[DFT-r2SCAN] Li2MnC (space group P6/mmm, #191): net magnetization = 0.0 μ_B/atom
[DFT-PBEsol] antiperovskite Co3InN: net magnetization = 0.5 μ_B/atom
[DFT (LDA)] Hf2VS5Te (space group P3m1, #156), on the lattice of Hf2TaS5Te: net magnetization = 0.1 μ_B/atom
[DFT-r2SCAN] Ba5Sr2Ag (space group Pbam, #55): net magnetization = 0.0 μ_B/atom
[rev-vdW-DF2] nickel phosphorus trisulfide (space group C2/m, #12) (remark: in its own antiferromagnetic order): net magnetization = 0.0 μ_B/atom
[r2SCAN+U] CaMg12V5O18 (space group Cm): net magnetization = 0.0 μ_B/atom
[DFT-r2SCAN] MgAg2MnO4 (space group P2/m, #10), -0.75% biaxial strain in the (001) plane: net magnetization = 0.4 μ_B/atom
[DFT-r2SCAN] FeRh2Pt5 (space group Fmmm, #69): net magnetization = 0.9 μ_B/atom
[optB86b-vdW] Heusler Ni2VSn (space group Fm-3m) (remark: in its own antiferromagnetic order): net magnetization = 0.0 μ_B/atom
[r2SCAN+U+rVV10] Rb3Mn2PdCl9 (space group P-3m1, #164): net magnetization = 0.0 μ_B/atom
[r2SCAN+rVV10] GaUBr6 (space group C2/m): net magnetization = 0.0 μ_B/atom
[DFT-r2SCAN] ordered Hf0.2Zr0.8N (space group I4/m, #87): net magnetization = 0.0 μ_B/atom
[DFT-r2SCAN] TaAsO4 (space group Pca21, #29): net magnetization = 0.0 μ_B/atom
[OFR2] MgVO3 (space group Cmcm), -1% biaxial strain in the (010) plane: net magnetization = 0.2 μ_B/atom
[DFT-r2SCAN] Hf5Fe4Ag (space group P4/mmm, #123): net magnetization = 0.0 μ_B/atom
[r2SCAN+U] Li2MnV(PO4)2(OH)2 (space group P-1, #2): net magnetization = 0.0 μ_B/atom
[HSE06+D3(BJ)] PuOI (space group P4/nmm, #129): net magnetization = 1.7 μ_B/atom
[DFT-r2SCAN] Ba3GaGe3 (space group Imm2): net magnetization = 0.0 μ_B/atom
[r2SCAN+rVV10] K2MnSe2 (space group Ibam, #72) (remark: not the ground state): net magnetization = 1.0 μ_B/atom
[DFT-r2SCAN] niobium monofluoride (space group Pmmn, #59) (remark: the magnetic order is undecided): net magnetization = 0.1 μ_B/atom
[DFT (LDA)] L12 PuAl3, +3% biaxial strain in the (001) plane: net magnetization = 0.0 μ_B/atom
[DFT-r2SCAN] Hf4Ru3Co (space group Pmmm, #47), +1% biaxial strain in the (001) plane, other dimensions held: net magnetization = 0.2 μ_B/atom
[DFT-r2SCAN] Ba2NiC2 (space group P-3m1, #164): net magnetization = 0.2 μ_B/atom
[DFT-r2SCAN] Ti3Zn5 (space group Cmmm, #65): net magnetization = 0.0 μ_B/atom
[DFT-r2SCAN] BiTh2N2 (space group I4/mmm): net magnetization = 0.0 μ_B/atom
[r2SCAN+U] BaMnSnF6 (space group P3, #143): net magnetization = 0.0 μ_B/atom
[DFT-PBEsol] FePt4Ni4 (space group I4/mmm, #139): net magnetization = 0.8 μ_B/atom
[DFT-r2SCAN] HfTaN3 (space group C2/m, #12): net magnetization = 0.0 μ_B/atom
[DFT-r2SCAN] Ba2PuSbO6 (space group I4/m, #87): net magnetization = 0.5 μ_B/atom
[rMS-RPBEl] Co4PtNi4 (space group I4/mmm, #139): net magnetization = 1.2 μ_B/atom
[r2SCAN+rVV10] Ba3SnSe3S (space group R3m, #160): net magnetization = 0.0 μ_B/atom
[DFT-r2SCAN] Mg4Mn3Ga3 (space group Im-3, #204): net magnetization = 0.0 μ_B/atom